First-principles data

r²SCAN+rVV10 with independent particles and HSE06's gap, at long wavelengths run on NbAlO3 [P-6m2, no. 187] finished: zero-frequency birefringence at the independent-particle level = 0.879, static refractive index in the independent-particle approximation = 2.64
DFT (r2SCAN) run on Al3Fe8 [R-3m, no. 166] finished: maximum local magnetic moment = 2.65 μB, saturation magnetic polarisation Js = 1.70 T, abs((N_↑ − N_↓)/(N_↑ + N_↓)) at EF = 52 %, FM stabilisation energy against the most favourable competing order = 39 meV per magnetic atom
DFT (r2SCAN) run on GaZnScGe [Pmmm, no. 47] finished: imaginary part of the interband dielectric function at 0.5 eV = 43, imaginary part of the interband dielectric function at 0.75 eV = 35, imaginary part of the interband dielectric function at 1 eV = 28, imaginary part of the interband dielectric function at 1.25 eV = 31, imaginary part of the interband dielectric function at 1.5 eV = 34, imaginary part of the interband dielectric function at 2 eV = 27
DFT (r2SCAN) run on PdCeSb2 [P4/nmm, no. 129] finished: V/N = 24.9 Å3/atom
DFT (r2SCAN) run on Ni2CaGe [P6_3/mmc, no. 194] finished: reflectance dip wavelength = 530 nm, minimum reflectance of the dip = 42 %
hybrid DFT (HSE06) run on In2AgPSe2 [I-4m2, no. 119], Se-on-P antisite finished: transition level ε(0/+) measured from the VBM = 0.85 eV, transition level ε(0/+) measured down from the CBM = 0.01 eV
hybrid DFT (HSE06) run on Li2GeSe3 [Imm2] finished: cell length a = 3.908 Å, cell length b = 12.12 Å, unit-cell edge length c = 5.978 Å, mass density = 3.794 g/cm^3, average distance from each atom to its closest neighbor = 2.394 Å
DFT (r2SCAN) run on In7Ag2Ca3 [R-3m, no. 166] finished: Ag–In nearest-neighbor distance = 2.84 Å, shortest In–In distance = 2.97 Å, Ca–Ag nearest-neighbor distance = 3.51 Å, Ca–In nearest-neighbor distance = 3.51 Å